{"compound": "FeMn2Pb", "space_group": "P4/mmm, no. 123", "method": "LDA", "remark": "another spin order may be lower", "magnetic moment [μB/formula unit]": 7.47}
{"compound": "As2FeNaO7", "space_group": "C2, no. 5", "method": "r2SCAN+U", "total spin moment [μB/formula unit]": 0.00}